Formula, Symmetry, Method, Result
Ba1 Pd2 Sr1 Tl4, "Amm2, no. 38", r2SCAN meta-GGA, electric field gradient (EFG) V_zz at barium nuclei 6.01 ×10²¹ V/m²; (V_xx − V_yy)/V_zz at the Ba site 0.29; Ba quadrupolar coupling magnitude 34.3 MHz; highest nuclear quadrupole resonance frequency of barium 17.4 MHz; electric field gradient (EFG) V_zz at strontium nuclei 5.03 ×10²¹ V/m²; (V_xx − V_yy)/V_zz at the Sr site 0.86
Rb2NaVF6, R-3m, r²SCAN+U, electric field gradient (EFG) V_zz at rubidium nuclei 0.34 ×10²¹ V/m²; (V_xx − V_yy)/V_zz at the Rb site 0.00; Rb quadrupolar coupling magnitude 1.11 MHz; highest nuclear quadrupole resonance frequency of rubidium 0.554 MHz; electric field gradient (EFG) V_zz at sodium nuclei -0.018 ×10²¹ V/m²; (V_xx − V_yy)/V_zz at the Na site 0.00
C16H12N2O, "P2_1, no. 4", r²SCAN+rVV10, electric field gradient (EFG) V_zz at oxygen nuclei -16.6 ×10²¹ V/m²; (V_xx − V_yy)/V_zz at the O site 0.09; O quadrupolar coupling magnitude 10.3 MHz; highest nuclear quadrupole resonance frequency of oxygen 3.08 MHz
Ga1 S3 Sc4, "I4/mmm, no. 139", r2SCAN meta-GGA, electric field gradient (EFG) V_zz at gallium nuclei -1.19 ×10²¹ V/m²; (V_xx − V_yy)/V_zz at the Ga site 0.00; Ga quadrupolar coupling magnitude 4.94 MHz; highest nuclear quadrupole resonance frequency of gallium 2.47 MHz
Ag1 Bi2 Ni1, "P-3m1, no. 164", r2SCAN meta-GGA, electric field gradient (EFG) V_zz at nickel nuclei -1.86 ×10²¹ V/m²; (V_xx − V_yy)/V_zz at the Ni site 0.00; Ni quadrupolar coupling magnitude 7.27 MHz; highest nuclear quadrupole resonance frequency of nickel 3.64 MHz; electric field gradient (EFG) V_zz at silver nuclei -7.78 ×10²¹ V/m²; (V_xx − V_yy)/V_zz at the Ag site 0.00
O6 Pt1 Sc1 Ta1, "P4_2nm, no. 102", r2SCAN meta-GGA, electric field gradient (EFG) V_zz at scandium nuclei 2.39 ×10²¹ V/m²; (V_xx − V_yy)/V_zz at the Sc site 0.02; Sc quadrupolar coupling magnitude 12.7 MHz; highest nuclear quadrupole resonance frequency of scandium 2.72 MHz; electric field gradient (EFG) V_zz at tantalum nuclei -12.6 ×10²¹ V/m²; (V_xx − V_yy)/V_zz at the Ta site 0.99
Ba2 Pt1 S6 U1, "I4/m, no. 87", r²SCAN+rVV10, electric field gradient (EFG) V_zz at barium nuclei -3.27 ×10²¹ V/m²; (V_xx − V_yy)/V_zz at the Ba site 0.00; Ba quadrupolar coupling magnitude 18.7 MHz; highest nuclear quadrupole resonance frequency of barium 9.33 MHz; electric field gradient (EFG) V_zz at uranium nuclei -9.61 ×10²¹ V/m²; (V_xx − V_yy)/V_zz at the U site 0.00
S4 Sr1 Y2, "I-42d, no. 122", r2SCAN meta-GGA, electric field gradient (EFG) V_zz at strontium nuclei 3.79 ×10²¹ V/m²; (V_xx − V_yy)/V_zz at the Sr site 0.00; Sr quadrupolar coupling magnitude 28.0 MHz; highest nuclear quadrupole resonance frequency of strontium 4.66 MHz; electric field gradient (EFG) V_zz at yttrium nuclei 7.62 ×10²¹ V/m²; (V_xx − V_yy)/V_zz at the Y site 0.43
Ba1 Ni1 Rh1 Sb2, "I-4m2, no. 119", r2SCAN meta-GGA, electric field gradient (EFG) V_zz at barium nuclei -4.26 ×10²¹ V/m²; (V_xx − V_yy)/V_zz at the Ba site 0.00; Ba quadrupolar coupling magnitude 24.3 MHz; highest nuclear quadrupole resonance frequency of barium 12.1 MHz; electric field gradient (EFG) V_zz at nickel nuclei 0.39 ×10²¹ V/m²; (V_xx − V_yy)/V_zz at the Ni site 0.00
Ag1 Ga3, "Pmm2, no. 25", r2SCAN meta-GGA, electric field gradient (EFG) V_zz at silver nuclei 2.60 ×10²¹ V/m²; (V_xx − V_yy)/V_zz at the Ag site 0.77
As3 La2 Pt4 Zn1, "P-4m2, no. 115", r2SCAN meta-GGA, electric field gradient (EFG) V_zz at lanthanum nuclei -2.12 ×10²¹ V/m²; (V_xx − V_yy)/V_zz at the La site 0.69; La quadrupolar coupling magnitude 10.5 MHz; highest nuclear quadrupole resonance frequency of lanthanum 2.15 MHz; electric field gradient (EFG) V_zz at zinc nuclei 0.18 ×10²¹ V/m²; (V_xx − V_yy)/V_zz at the Zn site 0.00
Ag1 Cl6 K2 Tl1, "P2_1/c, no. 14", r²SCAN+rVV10, electric field gradient (EFG) V_zz at silver nuclei 1.17 ×10²¹ V/m²; (V_xx − V_yy)/V_zz at the Ag site 0.44
Ru5 Sc2 Si2 W1, "P4/mbm, no. 127", r2SCAN meta-GGA, electric field gradient (EFG) V_zz at scandium nuclei -1.61 ×10²¹ V/m²; (V_xx − V_yy)/V_zz at the Sc site 0.85; Sc quadrupolar coupling magnitude 8.56 MHz; highest nuclear quadrupole resonance frequency of scandium 1.69 MHz; electric field gradient (EFG) V_zz at tungsten nuclei -0.04 ×10²¹ V/m²; electric field gradient (EFG) V_zz at silicon nuclei 0.10 ×10²¹ V/m²
O6 Pd2 Rh1, "P4_2/mnm, no. 136", r2SCAN meta-GGA, electric field gradient (EFG) V_zz at rhodium nuclei -9.32 ×10²¹ V/m²; (V_xx − V_yy)/V_zz at the Rh site 0.18
Nb1 Zr2, "P4/nmm, no. 129", r2SCAN meta-GGA, electric field gradient (EFG) V_zz at niobium nuclei 5.79 ×10²¹ V/m²; (V_xx − V_yy)/V_zz at the Nb site 0.00; Nb quadrupolar coupling magnitude 44.8 MHz; highest nuclear quadrupole resonance frequency of niobium 7.47 MHz
ZrSnTe4, Cmc21, r²SCAN+rVV10, electric field gradient (EFG) V_zz at zirconium nuclei -3.35 ×10²¹ V/m²; (V_xx − V_yy)/V_zz at the Zr site 0.05; Zr quadrupolar coupling magnitude 14.3 MHz; highest nuclear quadrupole resonance frequency of zirconium 4.28 MHz; electric field gradient (EFG) V_zz at tin nuclei -19.6 ×10²¹ V/m²; (V_xx − V_yy)/V_zz at the Sn site 0.32
Ba1 H1 O2 Sc1, "P3_221, no. 154", r2SCAN meta-GGA, electric field gradient (EFG) V_zz at barium nuclei -5.22 ×10²¹ V/m²; (V_xx − V_yy)/V_zz at the Ba site 0.48; Ba quadrupolar coupling magnitude 29.8 MHz; highest nuclear quadrupole resonance frequency of barium 15.5 MHz; electric field gradient (EFG) V_zz at scandium nuclei -4.27 ×10²¹ V/m²; (V_xx − V_yy)/V_zz at the Sc site 0.42
Ag1 Sc1 Y2, "Imm2, no. 44", r2SCAN meta-GGA, electric field gradient (EFG) V_zz at scandium nuclei 3.54 ×10²¹ V/m²; (V_xx − V_yy)/V_zz at the Sc site 0.02; Sc quadrupolar coupling magnitude 18.8 MHz; highest nuclear quadrupole resonance frequency of scandium 4.04 MHz; electric field gradient (EFG) V_zz at silver nuclei -4.87 ×10²¹ V/m²; (V_xx − V_yy)/V_zz at the Ag site 0.16
B1 Mg1 Pd1 Pt2, "P4/mmm, no. 123", r2SCAN meta-GGA, electric field gradient (EFG) V_zz at boron nuclei 0.62 ×10²¹ V/m²; (V_xx − V_yy)/V_zz at the B site 0.00; B quadrupolar coupling magnitude 0.606 MHz; highest nuclear quadrupole resonance frequency of boron 0.303 MHz
S3 Se1 Y4, "P6_3/mmc, no. 194", r2SCAN meta-GGA, electric field gradient (EFG) V_zz at selenium nuclei 4.44 ×10²¹ V/m²; (V_xx − V_yy)/V_zz at the Se site 0.00
Ge1 Rh2 V1, "Pmmn, no. 59", r2SCAN meta-GGA, electric field gradient (EFG) V_zz at germanium nuclei 0.30 ×10²¹ V/m²; (V_xx − V_yy)/V_zz at the Ge site 0.34; Ge quadrupolar coupling magnitude 1.45 MHz; highest nuclear quadrupole resonance frequency of germanium 0.239 MHz
As1 Ca1 H2 Ni1, "P6_3/mmc, no. 194", r2SCAN meta-GGA, electric field gradient (EFG) V_zz at calcium nuclei 0.44 ×10²¹ V/m²; (V_xx − V_yy)/V_zz at the Ca site 0.00; Ca quadrupolar coupling magnitude 0.435 MHz; highest nuclear quadrupole resonance frequency of calcium 0.093 MHz; electric field gradient (EFG) V_zz at nickel nuclei 1.94 ×10²¹ V/m²; (V_xx − V_yy)/V_zz at the Ni site 0.00
Nb9 W1, "P2_1/m, no. 11", r2SCAN meta-GGA, electric field gradient (EFG) V_zz at tungsten nuclei 1.60 ×10²¹ V/m²; (V_xx − V_yy)/V_zz at the W site 0.47
Na2 Se6 Y2 Zr1, "C2/m, no. 12", r²SCAN+rVV10, electric field gradient (EFG) V_zz at sodium nuclei -0.157 ×10²¹ V/m²; (V_xx − V_yy)/V_zz at the Na site 0.08; Na quadrupolar coupling magnitude 0.396 MHz; highest nuclear quadrupole resonance frequency of sodium 0.198 MHz; electric field gradient (EFG) V_zz at yttrium nuclei 1.05 ×10²¹ V/m²; (V_xx − V_yy)/V_zz at the Y site 0.17
plutonium selenide, "R-3m, no. 166", r2SCAN meta-GGA, electric field gradient (EFG) V_zz at selenium nuclei 0.17 ×10²¹ V/m²; (V_xx − V_yy)/V_zz at the Se site 0.00
TlThF5, P21/c, r2SCAN meta-GGA, electric field gradient (EFG) V_zz at thallium nuclei 6.59 ×10²¹ V/m²; (V_xx − V_yy)/V_zz at the Tl site 0.45; electric field gradient (EFG) V_zz at thorium nuclei -17.7 ×10²¹ V/m²; (V_xx − V_yy)/V_zz at the Th site 0.43; Th quadrupolar coupling magnitude 1328 MHz; highest nuclear quadrupole resonance frequency of thorium 386 MHz
F1 Mn1 O4 Tc1, "C2/m, no. 12", r²SCAN+U, electric field gradient (EFG) V_zz at manganese nuclei 3.01 ×10²¹ V/m²; (V_xx − V_yy)/V_zz at the Mn site 0.82; Mn quadrupolar coupling magnitude 24.0 MHz; highest nuclear quadrupole resonance frequency of manganese 6.54 MHz; electric field gradient (EFG) V_zz at technetium nuclei -0.76 ×10²¹ V/m²; (V_xx − V_yy)/V_zz at the Tc site 0.82
Ag1 Br6 Ce1 K1, "P-31c, no. 163", r²SCAN+rVV10, electric field gradient (EFG) V_zz at potassium nuclei -0.171 ×10²¹ V/m²; (V_xx − V_yy)/V_zz at the K site 0.00; K quadrupolar coupling magnitude 0.249 MHz; highest nuclear quadrupole resonance frequency of potassium 0.124 MHz; electric field gradient (EFG) V_zz at silver nuclei 0.49 ×10²¹ V/m²; (V_xx − V_yy)/V_zz at the Ag site 0.00
CdB2O2(OH)4, C2/c, r2SCAN meta-GGA, electric field gradient (EFG) V_zz at cadmium nuclei -6.20 ×10²¹ V/m²; (V_xx − V_yy)/V_zz at the Cd site 0.44; electric field gradient (EFG) V_zz at boron nuclei 0.32 ×10²¹ V/m²; (V_xx − V_yy)/V_zz at the B site 0.24; B quadrupolar coupling magnitude 0.315 MHz; highest nuclear quadrupole resonance frequency of boron 0.159 MHz
SrVMoO6, P1, r²SCAN+U, electric field gradient (EFG) V_zz at strontium nuclei 3.26 ×10²¹ V/m²; (V_xx − V_yy)/V_zz at the Sr site 0.86; Sr quadrupolar coupling magnitude 24.0 MHz; highest nuclear quadrupole resonance frequency of strontium 3.76 MHz; electric field gradient (EFG) V_zz at vanadium nuclei 5.46 ×10²¹ V/m²; (V_xx − V_yy)/V_zz at the V site 0.03
Au3 La2 Pd1 Sn4, "P-4m2, no. 115", r2SCAN meta-GGA, electric field gradient (EFG) V_zz at lanthanum nuclei 3.93 ×10²¹ V/m²; (V_xx − V_yy)/V_zz at the La site 0.37; La quadrupolar coupling magnitude 19.6 MHz; highest nuclear quadrupole resonance frequency of lanthanum 4.14 MHz; electric field gradient (EFG) V_zz at palladium nuclei -2.94 ×10²¹ V/m²; (V_xx − V_yy)/V_zz at the Pd site 0.00
Br1 Cu6 Lu1 O8, "Fm-3m, no. 225", r2SCAN meta-GGA, electric field gradient (EFG) V_zz at oxygen nuclei -11.4 ×10²¹ V/m²; (V_xx − V_yy)/V_zz at the O site 0.29; O quadrupolar coupling magnitude 7.08 MHz; highest nuclear quadrupole resonance frequency of oxygen 2.09 MHz